According to SevenNet-l3i5 (machine-learned potential), BaSr2MgGe2O8 [P-3m1] has a unit cell volume of 201.8 Å³ and a number of formula units Z of 1. At the r²SCAN level, Y3Pd2Ge3 [Cmcm] shows a conventional cell volume of 654.1 Å³ and a number of formula units Z of 4. According to HSEsol, TiIrP [F-43m] has a unit-cell volume (Z = 4) of 186.4 Å³. At the PBE level, B3 MgO shows a unit cell volume (Z = 4) of 98.13 Å³ and a volume per atom of 12.27 Å³. According to PBE+U, Eu2Os3B5 [C2] has a conventional cell volume (Z = 2) of 292.8 Å³. At the PBEsol level, MgCd2HgS4 [P3m1] shows a unit-cell volume of 195.3 Å³ and a number of formula units Z of 1. According to r2SCAN+D3(BJ), ordered Sb2Se1.5Te1.5 [Cm] has a cell volume (20 atoms) of 599.1 Å³ and a volume per atom of 29.96 Å³. According to r2SCAN+rVV10, Mg3N2 [Ia-3] has a conventional cell volume (Z = 16) of 975.2 Å³. At the PBE level, GaBi [R-3m] shows a unit cell volume (hexagonal axes) of 161.6 Å³, a number of formula units Z of 3 and a volume per atom of 26.93 Å³. At the SevenNet-l3i5 (machine-learned potential) level, TiOs2Sn [Fm-3m] shows a volume of the conventional unit cell of 256.7 Å³, a number of formula units Z of 4 and a volume per atom of 16.05 Å³. According to r²SCAN, AgNi2PdO4 [C2/m] has a volume of the unit cell (Z = 2) of 175.4 Å³. At the LDA level, Zr3Si3N8 [Pm] shows a cell volume V (14 atoms) of 185.0 Å³. According to r²SCAN, DyAgPb [P6_3mc] has a unit cell volume (Z = 2) of 151.0 Å³. According to r²SCAN, LaRuSn [P4/nmm] has a conventional cell volume of 151.9 Å³ and a number of formula units Z of 2. At the HSE06 level, SrCa2As2 [P-3m1] shows a cell volume of 153.6 Å³ and a number of atoms in the cell of 5. According to r²SCAN, Cr2B3 [Cmcm] has a volume of the unit cell of 161.0 Å³ and a number of formula units Z of 4.